Simulation summary

1. 2D heterostructure WSe2/HfNCl: r2SCAN+rVV10 interface binding energy 14.81 meV/Å², interface spacing 3.521 Å, potential step due to the interface dipole 0.071 eV
2. a-Ge32Sb26Te28Se14: r2SCAN+rVV10 (remark: a learned potential made the glass; this method failed its lab check; its conductivities tend to be low) Allen–Feldman thermal conductivity κAF at 300 K 0.159 W/m-K, thermal diffusivity α at 300 K 0.121 mm²/s
3. Y6MgSi2Se14 in P3: r²SCAN 4d-projected electron count per Y site in the occupied bands 1.7, 3p-projected electron count per Si site in the occupied bands 2.3, 4p-projected electron count per Se site in the occupied bands 4.7, selenium 4p band centre (filled states only, valence band top at zero) -2.20 eV
4. ordered MgTe0.0625S0.9375 in I-43m, #217: r2SCAN, for one domain at 0 K abs(d33) 0.0 pC/N
5. LaY2Ga4 in Immm: r²SCAN formation enthalpy -0.78 eV per atom
6. Sr2CoMoO6 in P21/c: r2SCAN+U bulk-to-shear modulus ratio 2.30, longitudinal sound velocity 6.39 km/s, sound velocity vT (shear mode) 3.35 km/s, average sound velocity 3.75 km/s, Debye temperature θD 482 K, minimal lattice thermal conductivity (k_min) 1.4 W/m-K
7. ordered Ga0.75Al0.25P in P-43m, #215, holes: HSE06 + spin-orbit coupling thermopower S with 1e+18 carriers/cm³ at 600 K 637 μV K⁻¹, thermopower S with 1e+19 carriers/cm³ at 600 K 439 μV K⁻¹, thermopower S with 1e+20 carriers/cm³ at 600 K 248 μV K⁻¹, thermopower S with 1e+21 carriers/cm³ at 600 K 89 μV K⁻¹
8. InSiTe in R-3m: r2SCAN+rVV10 shifted to the HSE06 gap real part of the refractive index at 589 nm with the electric field perpendicular to c 3.64, index of refraction along c at a wavelength of 589 nm 3.88
9. Cu2BeSiS4 in I-42m, #121, vacant Si site (VSi): r2SCAN with HSE06 band edges (remark: further charges may be stable) ε(−1/0) − Ev 0.89 eV, Ec − ε(−1/0) 1.82 eV, ε(−2/−1) − Ev 1.39 eV, Ec − ε(−2/−1) 1.32 eV, ε(−3/−2) − Ev 1.86 eV, Ec − ε(−3/−2) 0.85 eV
10. CaIrO3-type NaZnF3: r²SCAN 1D u_rms(Na) at 0 K 0.068 Å, 1D u_rms(Zn) at 0 K 0.043 Å, 1D u_rms(F) at 0 K 0.062 Å
11. Lu2Ir3Si5 in Ibam, #72: r²SCAN formation enthalpy -0.98 eV per atom
12. ZnAlSbTe in R3m, #160, electrons: HSE06 + spin-orbit coupling thermopower S with 1e+18 carriers/cm³ at 300 K -311 μV K⁻¹, thermopower S with 1e+19 carriers/cm³ at 300 K -190 μV K⁻¹, thermopower S with 1e+20 carriers/cm³ at 300 K -127 μV K⁻¹, thermopower S with 1e+21 carriers/cm³ at 300 K -52 μV K⁻¹
13. FeP2O7 in P2_1, #4: r2SCAN+U convex hull distance ΔE_hull 96 meV atom⁻¹, ρ_calc 2.81 g/cm3
14. XeC2O4F2 in C2/m, #12, (100) in-plane biaxial strain of -1.5%: HSE06+D3(BJ) calculated direct band gap 5.544 eV, half-trace of the in-plane stress tensor (compression negative) -0.151 GPa
15. ilmenite-type ZnTiO3 in R-3, O vacancy: r2SCAN with HSE06 band edges (remark: further charges may be stable) free-to-bound emission linewidth at 300 K (hole capture in charge state 0) 0.65 eV
16. Sc4TaIr5 in P4/mmm, #123: r²SCAN volume-normalized absorption cross section of a small nanosphere in water (400–700 nm) 19 μm²/μm³, volume-normalized absorption cross section of a small nanosphere in water (700–1350 nm) 4.5 μm²/μm³
17. Tb3Ru4Si12 in Cmce, #64: r²SCAN nearest-neighbour bond length d(Ru–Si) 2.32 Å, nearest-neighbour bond length d(Tb–Si) 2.97 Å
18. Ca2ZnSb2 in Cmc21, electrons: HSE06 + spin-orbit coupling maximum power factor divided by relaxation time at 300 K 4.0 ×10¹⁰ W/(m K² s), maximum power factor divided by relaxation time at 600 K 11 ×10¹⁰ W/(m K² s), maximum power factor divided by relaxation time at 900 K 19 ×10¹⁰ W/(m K² s)
19. CdZnS2 in Cm: r²SCAN highest polar longitudinal optical phonon frequency 331 cm^-1
20. Sr(AsF6)(BF4) in Pnma, #62: HSE06 calculated minimum direct energy gap 8.02 eV, calculated band gap including spin-orbit coupling 8.02 eV
21. Sr12MgZn5 in Immm, #71: r²SCAN plasma frequency ωp 1.88 eV, root mean square (RMS) electron velocity on the Fermi surface 2.69 ×10⁵ m/s, figure of merit ρ0λ 41.1 ×10⁻¹⁶ Ω m², ωp,min 1.72 eV, largest principal value of ωp 2.00 eV, ρλ along the most favorable axis 35.7 ×10⁻¹⁶ Ω m²
22. ZnSn2O5(001) slab in Cmcm, #63, outermost layer half a plane of ZnO, subsurface O, from the bulk band edges: HSE06 E_vac − E_VBM 7.93 eV
23. Pb2Se5 in P1, #1, holes: HSE06 + spin-orbit coupling maximum power factor divided by relaxation time at 300 K 13 ×10¹⁰ W/(m K² s), maximum power factor divided by relaxation time at 600 K 32 ×10¹⁰ W/(m K² s), maximum power factor divided by relaxation time at 900 K 49 ×10¹⁰ W/(m K² s)
24. Ta2CrMn3 in R-3m, #166: PBEsol+DMFT largest lasting magnetic moment of any d shell in the paramagnetic regime 0.884 Bohr magnetons, maximum equal-time d-shell moment 2.200 Bohr magnetons